At the rVV10 level, MnPd4Pt (space group C2/m) (+3% (001) biaxial strain) shows a calculated band gap of 0.00 eV.